Computed values

Sr5Ti4MoO15 [Cmmm] by r2SCAN+U => distance to the convex hull 5 meV/atom, total DOS at the Fermi energy 0.03 per eV per atom, Sommerfeld constant without mass enhancement 1.5 mJ/(mol K²), density 5.28 g/cm^3
yttrium monocarbide (YC) [C2/m, monoclinic] by r2SCAN+rVV10 => distance to the convex hull 107 meV/atom, atomisation energy per atom 6.40 eV atom⁻¹, total DOS at the Fermi energy 0.48 per eV per atom, Sommerfeld constant without mass enhancement 2.26 mJ/(mol K²), density 4.68 g/cm^3
Hf4GeC2 [Cmcm, orthorhombic] by DFT (r2SCAN) => distance to the convex hull 43 meV/atom, atomisation energy per atom 7.26 eV atom⁻¹, total DOS at the Fermi energy 0.33 per eV per atom, Sommerfeld constant without mass enhancement 5.46 mJ/(mol K²), density 12.31 g/cm^3, E_form (SOC) -0.900 eV atom⁻¹
Ti2Fe3Pt4 [C2/m, monoclinic] by DFT (r2SCAN) => distance to the convex hull 76 meV/atom, atomisation energy per atom 5.73 eV atom⁻¹, total DOS at the Fermi energy 0.60 per eV per atom, Sommerfeld constant without mass enhancement 12.60 mJ/(mol K²), density 13.45 g/cm^3, E_form (SOC) -0.604 eV atom⁻¹
Cr2MnCo [F-43m, cubic] by DFT (r2SCAN) => distance to the convex hull 120 meV/atom, atomisation energy per atom 3.71 eV atom⁻¹, total DOS at the Fermi energy 0.78 per eV per atom, Sommerfeld constant without mass enhancement 7.40 mJ/(mol K²), density 7.26 g/cm^3
CaEuAuN [Cmcm] by DFT (r2SCAN) => distance to the convex hull 0.0 meV/atom, atomisation energy per atom 4.11 eV atom⁻¹, total DOS at the Fermi energy 0.59 per eV per atom, Sommerfeld constant without mass enhancement 5.56 mJ/(mol K²), density 8.22 g/cm^3, E_form (SOC) -0.988 eV atom⁻¹
Ti6In2N [I4/mmm] by DFT (r2SCAN) => distance to the convex hull 38 meV/atom, atomisation energy per atom 4.81 eV atom⁻¹, total DOS at the Fermi energy 0.55 per eV per atom, Sommerfeld constant without mass enhancement 11.70 mJ/(mol K²), density 6.07 g/cm^3
Y3CuAl5 [P-62m, hexagonal] by DFT (r2SCAN) => distance to the convex hull 13 meV/atom, atomisation energy per atom 4.34 eV atom⁻¹, total DOS at the Fermi energy 0.47 per eV per atom, Sommerfeld constant without mass enhancement 9.99 mJ/(mol K²), density 4.23 g/cm^3